Calculated properties

compound; space group; system; theory; remark; result
Fe₂Ti₃Sb(PO₄)₆; P1; -; r2SCAN+U; -; heat of formation -2.52 eV atom⁻¹
Na₂MgPb; P6₃/mmc; -; r²SCAN; -; "Na RMS displacement per axis at 298 K 0.167 Å; Mg RMS displacement per axis at 298 K 0.144 Å; Pb RMS displacement per axis at 298 K 0.116 Å"
Fr₃EuF₆; R3̄m; -; r²SCAN; -; "E above hull 0.0 meV per atom; mass density 5.70 g/cm³; ΔEf with SOC -3.295 eV atom⁻¹"
CsKWSe₄; P2₁/m; -; r2SCAN+rVV10; -; "average Bader charge of Cs 0.82 e; average Bader charge of K 0.83 e; average Bader charge of W 1.47 e; average Bader charge of Se -0.78 e"
ReTe₂; P1̄; -; r2SCAN+rVV10; -; V/N 26.0 A^3/atom
SrIrGa3; Cmcm; (111) surface; r²SCAN; -; specific surface energy 1.04 J m-2
HfCrN; P4/nmm; ε_[001] = -1%, uniaxial; HSE06; -; "average DOS within approximately ±0.2 eV of the Fermi level 0.349 states/eV per atom; E(ε) − E(0) 1.498 meV per atom; uniaxial stress (+ tensile, − compressive) -4.319 GPa"
K₂HfTaO₆; P4/mmm; -; vdW-DF-C09; -; heat of formation -2.93 eV atom⁻¹
In₄(P₂S₆)₃; P2₁/c; -; optB86b-vdW; -; "a-axis length 6.828 Å; cell parameter along the b axis 10.567 Å; lattice constant c 18.284 Å; beta 107.44 °"
2H-AuAlO2; P63/mmc; -; HSE06; -; theoretical band gap 1.78 eV
K₂LiZnF₆; Fm3̄m; -; r²SCAN; -; "Zn-3d N(EF) per eV per Zn atom 1.03; F-2p N(EF) per eV per F atom 0.54"
Sc2ZrIn; P4/mmm; +1% biaxial strain in the (001) plane; PET-OMAD-S (machine-learned potential); doubtful: it relaxed to a cell whose proportions differ from the given one's by over 8%; "E(ε) − E(0) 0.661 meV per atom; mean in-plane stress (negative in compression) 0.502 GPa"